Simulation summary

Task: estimate the MS-B86bl result for neutral Vac_Ge (site 5 of 7) in Ge₇Si₅ (Pm, No. 6) (24-atom supercell, Ge-rich conditions) (remark: doubtful: it includes the strain energy of another functional's geometry).
Answer: energy of formation 3.10 eV

Task: estimate the HSE06 result for C₁₆H₁₈RuS₂ (P1̄, No. 2).
Answer: calculated minimum direct band gap 2.94 eV and calculated band gap with SOC 2.91 eV